Simulation summary

cubic GaP(110) grown on hexagonal BN(0001)
functional: r²SCAN+rVV10
work of separation W_sep: 0.257 J/m²
shortest film–substrate distance: 3.43 Å
interface dipole: 0.196 eV

tetragonal InPS4(100) grown on orthorhombic Rb2P3(011)
functional: r²SCAN+rVV10
work of separation W_sep: 0.48 J/m²
shortest film–substrate distance: 2.61 Å
interface dipole: 2.29 eV

Cmc21 Si2N2O(110) on P63/mmc SrIn2P2(0001)
functional: r²SCAN+rVV10
work of separation W_sep: 1.57 J/m²
shortest film–substrate distance: 2.10 Å
interface dipole: 0.82 eV

Pm-3m TmAu(111) on R-3m Ba3As2O8(0001)
functional: r²SCAN+rVV10
remark: this method failed a lab check: work of separation
work of separation W_sep: 0.87 J/m²

hexagonal CaAgAs(0001) grown on hexagonal MoTe2(0001)
functional: r²SCAN+rVV10
work of separation W_sep: 0.483 J/m²
shortest film–substrate distance: 3.24 Å
interface dipole: -1.54 eV

orthorhombic PtGe(101) grown on rhombohedral AlF3(01-12)
functional: r²SCAN+rVV10
remark: this method failed a lab check: work of separation
work of separation W_sep: 0.31 J/m²

tetragonal Fe2B(001) grown on cubic ZrC(100), lattice match 2
functional: r²SCAN+rVV10
work of separation W_sep: 2.70 J/m²
shortest film–substrate distance: 1.58 Å
work function difference (Fe2B minus ZrC): 1.57 eV

cubic BP(111)B grown on hexagonal MoS2(0001)
functional: r²SCAN+rVV10
work of separation W_sep: 0.53 J/m²
shortest film–substrate distance: 1.97 Å
interface dipole: 0.51 eV

TiN(001) on CaZrO3(001) (orthorhombic perovskite structure)
functional: r²SCAN+rVV10
remark: this method failed a lab check: a work of adhesion's change between two substrates
work of separation W_sep: 1.15 J/m²
metal–substrate work of adhesion W_a (not exceeding 2σ_metal): 1.15 J/m²
contact angle θ: 111 degrees

Pnma HfSi(210) on Pca21 HfO2(100)
functional: r²SCAN+rVV10
remark: this method failed a lab check: work of separation
work of separation W_sep: 1.80 J/m²

P4/nmm SnO(001) on Amm2 BaTiO3(010)
functional: r²SCAN+rVV10
work of separation W_sep: 0.371 J/m²
shortest film–substrate distance: 3.25 Å
interface dipole: 0.239 eV

trigonal HfTe2(0001) grown on hexagonal Mg(0001)
functional: r²SCAN+rVV10
work of separation W_sep: 0.51 J/m²
shortest film–substrate distance: 2.92 Å
work function difference (HfTe2 minus Mg): 0.98 eV